tetragonal Zr$_{2}$CuSb$_{3}$ [P$\bar{4}$m2]
functional: DFT-r2SCAN
median phonon energy weighted by contribution to the resistivity at 77 K: 11 meV

cubic Ba$_{3}$Ir$_{4}$Sn$_{4}$ [I$\bar{4}$3m]
functional: PBEsol + spin-orbit coupling
median phonon energy weighted by contribution to the resistivity at 77 K: 10 meV

Sr2PdAu3Al4 [P-4m2]
functional: DFT-r2SCAN
median phonon energy weighted by contribution to the resistivity at 77 K: 7.0 meV

MgNi2Sn [Fm-3m]
functional: PBEsol + spin-orbit coupling
median phonon energy weighted by contribution to the resistivity at 77 K: 12 meV

trigonal Nb$_{10}$Si$_{6}$C [P$\bar{3}$1m]
functional: DFT-r2SCAN
median phonon energy weighted by contribution to the resistivity at 77 K: 19 meV

hexagonal Zr$_{3}$Cu$_{4}$Ge$_{2}$ [P$\bar{6}$2m]
functional: DFT-r2SCAN
median phonon energy weighted by contribution to the resistivity at 77 K: 16 meV

HfZr3N [Pm-3m]
functional: PBEsol + spin-orbit coupling
median phonon energy weighted by contribution to the resistivity at 77 K: 13 meV

Heusler ScNi2Sn [Fm-3m]
functional: PBEsol + spin-orbit coupling
median phonon energy weighted by contribution to the resistivity at 77 K: 11 meV

hexagonal BaSrGa$_{2}$Ge$_{2}$ [P6$_{3}$/mmc]
functional: DFT-r2SCAN
median phonon energy weighted by contribution to the resistivity at 77 K: 6.3 meV

trigonal Nb$_{2}$CTeS [P3m1]
functional: DFT-r2SCAN
median phonon energy weighted by contribution to the resistivity at 77 K: 17 meV

hexagonal Sc$_{3}$NiPt$_{2}$In$_{3}$ [P$\bar{6}$2m]
functional: PBEsol + spin-orbit coupling
median phonon energy weighted by contribution to the resistivity at 77 K: 8.7 meV

hexagonal ZnTi$_{4}$N$_{3}$ [P6$_{3}$/mmc]
functional: DFT-r2SCAN
median phonon energy weighted by contribution to the resistivity at 77 K: 8.3 meV

hexagonal VB$_{2}$
functional: DFT-r2SCAN
median phonon energy weighted by contribution to the resistivity at 77 K: 32 meV

orthorhombic Ti$_{3}$VC$_{4}$ [Cmmm]
functional: DFT-r2SCAN
median phonon energy weighted by contribution to the resistivity at 77 K: 22 meV

orthorhombic ErNiAl$_{4}$ [Cmcm]
functional: DFT-r2SCAN
median phonon energy weighted by contribution to the resistivity at 77 K: 13 meV

hexagonal Ni$_{2}$ZrSb [P6$_{3}$/mmc]
functional: DFT-r2SCAN
median phonon energy weighted by contribution to the resistivity at 77 K: 13 meV

orthorhombic Sr$_{10}$Si$_{10}$O [Immm]
functional: DFT-r2SCAN
median phonon energy weighted by contribution to the resistivity at 77 K: 6.9 meV

orthorhombic BaSi$_{6}$ [Cmcm]
functional: DFT-r2SCAN
median phonon energy weighted by contribution to the resistivity at 77 K: 11 meV

tetragonal ZrRh$_{4}$Zn$_{2}$Al [P4/mmm]
functional: DFT-r2SCAN
median phonon energy weighted by contribution to the resistivity at 77 K: 16 meV

tetragonal CaIr$_{2}$Si$_{2}$ [I4/mmm]
functional: DFT-r2SCAN
median phonon energy weighted by contribution to the resistivity at 77 K: 16 meV

orthorhombic YNiC$_{2}$ [Amm2]
functional: DFT-r2SCAN
median phonon energy weighted by contribution to the resistivity at 77 K: 10 meV

VIr3 [Pm-3m]
functional: PBEsol + spin-orbit coupling
median phonon energy weighted by contribution to the resistivity at 77 K: 18 meV

orthorhombic Y$_{3}$GaSi$_{3}$ [Imm2]
functional: DFT-r2SCAN
median phonon energy weighted by contribution to the resistivity at 77 K: 16 meV

trigonal HfZr$_{2}$N$_{3}$ [P$\bar{3}$m1]
functional: PBEsol + spin-orbit coupling
median phonon energy weighted by contribution to the resistivity at 77 K: 21 meV

monoclinic La$_{2}$Ru$_{2}$Ga$_{2}$C [C2/m]
functional: DFT-r2SCAN
median phonon energy weighted by contribution to the resistivity at 77 K: 10 meV

tetragonal Y$_{5}$MgAg$_{4}$ [P4/mmm]
functional: DFT-r2SCAN
median phonon energy weighted by contribution to the resistivity at 77 K: 7.3 meV